DFT results

Formula & Space group & Functional & Maximum principal value of the vanadium Born effective charge tensor [e] \\
\hline
Mg4VO5 & I4/m & derived from Berry phases for the Born charges (r2SCAN+U) & 1.84 \\